Simulation summary

* CaLa2Zn2 (Cmcm): r²SCAN V$_{zz}$ at the Ca nucleus 1.17 ×10²¹ V/m², calcium electric field gradient (EFG) asymmetry parameter 0.26, absolute value of the nuclear quadrupole coupling constant of calcium 1.15 MHz, position of the highest-frequency peak in the calcium NQR spectrum 0.245 MHz
* TiIrCo$_{4}$ (F-43m, cubic): MACE-MPA-0 (machine-learned potential) lowest optical phonon frequency at Γ (imaginary shown as negative) 81.64 cm-1
* Ca3Ga2N4 (C2/c), interstitial H, in the growth that favours it most: r2SCAN with HSE06 band edges E$_{f}$(q = +1, E$_{F}$ = E$_{VBM}$) -0.54 eV, E$_{f}$(q = -1, E$_{F}$ = E$_{VBM}$) 3.42 eV
* MgHgGe$_{2}$P$_{4}$ (I-4, tetragonal): WC m$_{h}$* (harmonic average over directions) 0.234 m_0
* Sc$_{3}$MgC (P6$_{3}$/mmc, hexagonal): r²SCAN interband ε$_{2}$ at 0.5 eV 45, interband ε$_{2}$ at 0.75 eV 41, interband ε$_{2}$ at 1 eV 29, interband ε$_{2}$ at 1.25 eV 17, interband ε$_{2}$ at 1.5 eV 13, interband ε$_{2}$ at 2 eV 13
* In$_{2}$MoO$_{6}$ (P4$_{2}$/mnm, tetragonal), conduction electrons: HSE06 + spin-orbit coupling Seebeck coefficient α for a doping density of 1e+18/cm³ at 300 K -454 μV/K, Seebeck coefficient α for a doping density of 1e+19/cm³ at 300 K -260 μV/K, Seebeck coefficient α for a doping density of 1e+20/cm³ at 300 K -99 μV/K, Seebeck coefficient α for a doping density of 1e+21/cm³ at 300 K -29 μV/K
* Bi$_{3}$CuO$_{6}$ (P2$_{1}$, monoclinic): r2SCAN+U magnetization M 0.0 μB per atom
* Cs3LaBi2Te6 (C2/m): r2SCAN+rVV10 average volume of cesium atoms by Bader partitioning 40.9 Å³, average volume of lanthanum atoms by Bader partitioning 24.1 Å³, average volume of bismuth atoms by Bader partitioning 27.0 Å³, average volume of tellurium atoms by Bader partitioning 49.0 Å³
* B2 HfRu (Pm-3m): r²SCAN reflectance trough wavelength 430 nm, dip reflectance 45 %
* Co$_{8}$Pt$_{3}$ (C2/m, monoclinic): r²SCAN (remark: metallic, and in good metals electrons carry most of the heat) Pugh's ratio B/G 2.55, longitudinal speed of sound 5.05 km/s, transverse elastic wave velocity v$_{t}$ 2.56 km/s, average sound velocity 2.87 km/s, Debye temp. 371 K, minimum lattice thermal conductivity 1.1 W m-1 K-1
* Rb$_{2}$TiSe$_{3}$ (Cmcm, orthorhombic): r2SCAN+rVV10 hole effective mass along the c axis 0.21 m_0, hole effective mass along [010] 2.5 m_0, a-axis hole effective mass 30 m_0
* TlSnVBr$_{6}$ (P312, trigonal): r2SCAN+U+rVV10 Tl 6s electron count per atom (filled states) 2.0, VBM-referenced center of mass of the occupied Tl 6s partial DOS -4.14 eV, Tl 6p electron count per atom (filled states) 0.8, Sn 5s electron count per atom (filled states) 1.7, VBM-referenced center of mass of the occupied Sn 5s partial DOS -5.76 eV, Sn 5p electron count per atom (filled states) 1.6
* Co$_{5}$Si (P2/m, monoclinic): r²SCAN magnetization M 1.4 μB per atom
* Cu$_{5}$AuZn$_{7}$ (Imm2, orthorhombic): r²SCAN L* value 89, CIE a* 0.00, b* coordinate in CIELAB colour space 0.00, chroma in the CIE L*a*b* colour space 0.00
* monocalcium aluminate (P2$_{1}$, monoclinic): r²SCAN (remark: signs depend on the cell's orientation) EO coefficient r43 -0.07 pm/V, EO coefficient r63 -0.02 pm/V
* amorphous Sn54Mg26Ga20 oxide: r2SCAN+rVV10 (remark: a learned potential made the glass; this method failed its lab check; its conductivities tend to be low) Allen-Feldman thermal conductivity at 100 K 0.446 W m-1 K-1, Allen-Feldman thermal conductivity at 150 K 0.612 W m-1 K-1, Allen-Feldman thermal conductivity at 200 K 0.729 W m-1 K-1, Allen-Feldman thermal conductivity at 250 K 0.810 W m-1 K-1, Allen-Feldman thermal conductivity at 400 K 0.938 W m-1 K-1, Allen-Feldman thermal conductivity at 500 K 0.977 W m-1 K-1
* BaY$_{2}$NiO$_{5}$ (Immm, orthorhombic): r2SCAN+U m$_{e}$* along c 0.57 m_0, electron effective mass m$_{e}$* along the a direction 0.94 m_0, m$_{e}$*[010] 0.99 m_0
* Pd$_{2}$CuAu$_{6}$ (C2/m, monoclinic): r²SCAN interband ε$_{2}$ at 3 eV 8.8, interband ε$_{2}$ at 5 eV 5.0
* KAsOF$_{4}$ (P2$_{1}$/c, monoclinic): r2SCAN shifted to the HSE06 gap long-wavelength refractive index 1.47, ε$_{∞}$ 2.16, refractive index n (λ = 589 nm) 1.48, birefringence Δn at long wavelengths 0.027, birefringence at a wavelength of 589 nm 0.027, Abbe no. 87
* CsInUBr$_{6}$ (P-31c, trigonal): r2SCAN+U U 5f electron count per atom (filled states) 2.8, VBM-referenced center of mass of the occupied U 5f partial DOS -1.04 eV, Br 4p electron count per atom (filled states) 5.3, VBM-referenced center of mass of the occupied Br 4p partial DOS -2.19 eV
* Ca$_{3}$AgAl$_{3}$Ge$_{2}$ (P-62m, hexagonal): r²SCAN ρλ product along the least favorable axis 43.6 ×10⁻¹⁶ Ω m²
* SnSbAs2 (Cm): r2SCAN+rVV10 mean Bader charge on tin atoms 0.67 e, mean Bader charge on antimony atoms 0.50 e, mean Bader charge on arsenic atoms -0.59 e
* beta-Ga2O3 (C2/m), S on O's site next to interstitial Ga: HSE06 (remark: S_O–Ga_i(+7) may not be converged; S_O(+4) may not be converged; the host may rearrange around S_O(+4)) E$_{bind}$ (S$_{\mathrm{O}}^{4+}$ + Ga$_{\mathrm{i}}^{3+}$ ⇌ (S$_{\mathrm{O}}$-Ga$_{\mathrm{i}}$)$^{7+}$, positive means attraction) -2.48 eV
* P$_{2}$Se (Pm, monoclinic): r2SCAN+rVV10 atomic volume 24 Å³ per atom